Computed values

When AuBe (Cmcm) is calculated with r²SCAN, the cell volume is 102.4 Å³ and the number of formula units Z is 4.
We ran GGA-PBEsol on cubic ordered Si0.375Ge0.625 (P-43m, cubic) and found that its cell volume (8 atoms) is 174.5 Å³.